Computed values

## AsOFCl2 (P21/c, no. 14), pressure: 4 GPa
r²SCAN+D3(BJ) results
maximum distance from O to its first-shell neighbors: 1.617 Å
ΔV/V: -18.61 %